{"formula": "Pd₃CuZn", "sg": "Cmcm, no. 63", "xc": "r2SCAN", "quadrupole coupling size (Zn) [MHz]": 0.863, "highest NQR line (Zn) [MHz]": 0.244}
{"formula": "Ca2ReRh3", "sg": "R-3m", "xc": "SevenNet-0 (machine-learned potential)", "elastic constant C44 [GPa]": 24.08, "highest zone-centre vibration of the computed cell [cm⁻¹]": 202.9, "Poisson's ratio (Hill average)": 0.401, "longitudinal speed of sound in a polycrystal [km/s]": 4.452, "transverse speed of sound in a polycrystal [km/s]": 1.809, "elastic Debye temperature [K]": 230.3}
{"formula": "BaSrMgSbAs", "sg": "Cmc2₁, no. 36", "xc": "r2SCAN+rVV10", "bulk over shear modulus": 1.71, "longitudinal sound speed [km/s]": 3.86, "transverse sound speed [km/s]": 2.21, "mean sound speed [km/s]": 2.46, "Debye temperature [K]": 228, "minimum lattice thermal conductivity [W/(m K)]": 0.45}
{"formula": "Li₂Fe₂Ru₂O₉", "sg": "P3c1, no. 158", "case": "(11-20) face", "xc": "r2SCAN", "surface energy [J/m²]": 1.4}